| Compound | expt. | Theory | Remark | Result |
|---|---|---|---|---|
| cubic Li2AgSb (110)/cubic Li3Sb (110) stack | - | r2SCAN+rVV10 | - | work of separation 1.36 J/m²; shortest distance across 2.77 Å; interface dipole 0.276 eV |
| P213 RhSi(110) on I4mm BaSrTi2O6(100) [perovskite (110)] | - | r2SCAN+rVV10 | this method failed a lab check: work of separation | work of separation 1.43 J/m² |
| hexagonal Er (0001)/orthorhombic Zn2SnO4 (101) [spinel (111)] stack | - | r2SCAN+rVV10 | this method failed a lab check: work of separation | work of separation 3.75 J/m² |
| cubic TiNiSn (110)/tetragonal AgInSe2 (110) stack | - | r2SCAN+rVV10 | - | work of separation 2.09 J/m²; shortest distance across 2.32 Å; interface dipole -0.47 eV |
| cubic Al (110)/cubic InP (110) stack | - | r2SCAN+rVV10 | this method failed a lab check: work of separation | work of separation 1.03 J/m² |
| cubic Pd (111)/orthorhombic ScAlO3 (100) stack | - | r2SCAN+rVV10 | this method failed a lab check: work of separation | work of separation 1.48 J/m² |
| Pd (001) bonded to corundum-type Al2O3 (11−20) | Pd on Al2O3 (α): work of adhesion = 1.52 J/m² ((0001) face, liquid metal, in vacuum, sessile drop contact angle) | r2SCAN+rVV10 | this method failed a lab check: a work of adhesion's change between two substrates | work of separation 1.38 J/m²; work of adhesion (at most twice the metal's surface energy) 1.38 J/m²; contact angle 110 degrees |
| cubic LiF (100)/cubic TlCl (100) stack | - | r2SCAN+rVV10 | - | work of separation 0.166 J/m²; shortest distance across 3.01 Å; interface dipole -0.160 eV |
| orthorhombic Ba2PdF6 (100)/cubic Ge (100) stack | - | r2SCAN+rVV10 | - | work of separation 0.870 J/m²; shortest distance across 1.92 Å; interface dipole 0.00546 eV |
| hexagonal C (0001)/trigonal CaMg2N2 (10-11) stack | - | r2SCAN+rVV10 | this method failed a lab check: work of separation | work of separation 0.37 J/m² |
| orthorhombic Cu3Al (100)/cubic NiSi2 (111) stack | - | r2SCAN+rVV10 | - | work of separation 2.41 J/m²; shortest distance across 2.23 Å; contact potential 0.287 eV |
| tetragonal AlGaAs2 (100) [zincblende (110)]/monoclinic Cu2SnS3 (010) stack | - | r2SCAN+rVV10 | - | work of separation 1.79 J/m²; shortest distance across 2.29 Å; interface dipole -0.447 eV |
| monoclinic Ca3WO6 (10-1)/orthorhombic Ag2SO4 (011) stack | - | r2SCAN+rVV10 | - | work of separation 1.19 J/m²; shortest distance across 2.10 Å; interface dipole 0.492 eV |
| Fm-3m HoS(100) on R3c BiFeO3(11-20) | - | r2SCAN+rVV10 | this method failed a lab check: work of separation | work of separation 2.99 J/m² |
| cubic VIr3 (110)/orthorhombic MgSiN2 (010) stack | - | r2SCAN+rVV10 | this method failed a lab check: work of separation | work of separation 2.52 J/m² |
| cubic LiI (100)/cubic Y2O3 (110) stack | - | r2SCAN+rVV10 | - | work of separation 0.829 J/m²; shortest distance across 1.78 Å; interface dipole 1.41 eV |
| tetragonal NbRu (101)/orthorhombic TaB (010) stack | - | r2SCAN+rVV10 | - | work of separation 4.96 J/m²; shortest distance across 2.25 Å; contact potential -0.48 eV |
| cubic AlSb (110)/cubic LaAlO3 (110) stack | - | r2SCAN+rVV10 | - | work of separation 0.83 J/m²; shortest distance across 1.75 Å; interface dipole 0.88 eV |
| Pnma MoO3(100) on Fd-3m ZnGa2O4(100) | - | r2SCAN+rVV10 | - | work of separation 0.813 J/m²; shortest distance across 1.90 Å; interface dipole -0.227 eV |
| R32 Ni3Se2(10-11) on I4/mmm Ba4As2O(001) | - | r2SCAN+rVV10 | this method failed a lab check: work of separation | work of separation 0.88 J/m² |
| cubic Bi4Si3O12 (110)/orthorhombic BaPdS2 (010) stack | - | r2SCAN+rVV10 | - | work of separation 0.57 J/m²; shortest distance across 2.63 Å; interface dipole 0.70 eV |
| P63/mmc Ti2AlN(10-10) on Fdd2 Y3Ge5(010) | - | r2SCAN+rVV10 | - | work of separation 1.51 J/m²; shortest distance across 2.45 Å; contact potential 0.05 eV |
| P63/mmc C(0001) on Cmcm ZrSi2(001) | - | r2SCAN+rVV10 | - | work of separation 0.37 J/m²; shortest distance across 3.38 Å; contact potential -0.14 eV |
| Fm-3m Cu(111) on P-3m1 Nd2O2Se(0001) | - | r2SCAN+rVV10 | this method failed a lab check: work of separation | work of separation 1.12 J/m² |
| P63/mmc TaS2(0001) on P63/mmc Ti2InN(0001) | - | r2SCAN+rVV10 | - | work of separation 3.08 J/m²; shortest distance across 2.33 Å; contact potential 1.34 eV |
| Os (0001) bonded to CaWO4 (112) | - | r2SCAN+rVV10 | this method failed a lab check: a work of adhesion's change between two substrates | work of separation 0.900 J/m²; work of adhesion (at most twice the metal's surface energy) 0.905 J/m²; contact angle 139 degrees |
| Pm-3m SrHg(110) on Cc Cu2SnS3(010) | - | r2SCAN+rVV10 | this method failed a lab check: work of separation | work of separation 1.98 J/m² |
| cubic ScPt3 (100)/tetragonal Y2BiO2 (001) stack | - | r2SCAN+rVV10 | - | work of separation 3.76 J/m²; shortest distance across 3.04 Å; contact potential 1.18 eV |
| P63/mmc AgAlO2(11-20) on Pnma SrCaSi(101) | - | r2SCAN+rVV10 | - | work of separation 2.08 J/m²; shortest distance across 2.23 Å; interface dipole 0.81 eV |
| cubic Ag (100)/tetragonal NdOBr (001) stack | - | r2SCAN+rVV10 | this method failed a lab check: work of separation | work of separation 0.383 J/m² |
| cubic LiZn (111)/rhombohedral Ge4As2Te7 (0001) stack | - | r2SCAN+rVV10 | this method failed a lab check: work of separation | work of separation 0.955 J/m² |
| tetragonal ThCl4 (101)/rhombohedral CuAlO2 (01-12) stack | - | r2SCAN+rVV10 | - | work of separation 0.60 J/m²; shortest distance across 2.41 Å; interface dipole 1.13 eV |